Computed values

Formula, Symmetry, System, Theory, Remark, Calculated band gap [eV], experimental value
KRhIO₆, P312, -, r2SCAN meta-GGA, -, 0.4, -
Ga₂AsSb, Cm, "+3% uniaxial deformation along [100], cell otherwise fixed", r2SCAN meta-GGA, doubtful: the gap is so narrow that the bands may be crossed or inverted, 0.1, "unstrained GaAs0.5Sb0.5 (alloy, F-43m): band gap 0.81 eV"